1. Ta5 Zr2 in #139: DFT-PBEsol cell volume (Z = 2) 264.9 Å³
2. Al1 N3 Sc1 Y1 in #156: rev-vdW-DF2 cell volume (6 atoms) 68.40 Å³
3. Cd1 La1 Y1 Zn1 in #99: WC cell volume 100.3 Å³, number of formula units Z 1
4. Cu4 Hf1 Mg1 Zn2 in #123: DFT-PBEsol cell volume 111.1 Å³, number of atoms in the cell 8
5. Al4 Cu2 Ni1 in #65: hybrid DFT (HSE06) cell volume 193.7 Å³, number of formula units Z 2
6. Cd3 K2 Te4 in #72: r2SCAN+rVV10 cell volume 1254 Å³, number of atoms in the cell 36
7. Bi2 O14 Sb1 Se2 V1 in #163: r2SCAN+rVV10 cell volume (40 atoms) 577.2 Å³
8. Cs1 La1 Mg1 Te3 in #63: r2SCAN+rVV10 cell volume (24 atoms) 954.2 Å³
9. Co4 Ir1 Ni4 in #12: DFT (r2SCAN) cell volume 200.3 Å³, number of formula units Z 2
10. Cu1 Hf3 Rh2 in #123: hybrid DFT (HSE06) cell volume 103.0 Å³, number of atoms in the cell 6
11. Al1 As1 O4 in #82: DFT-PBEsol cell volume (Z = 2) 198.5 Å³, volume per atom 16.54 Å³
12. ordered In<sub>0.5</sub>Al<sub>0.5</sub>P in #8: DFT-PBEsol cell volume 546.3 Å³, number of atoms in the cell 24, volume per atom 22.76 Å³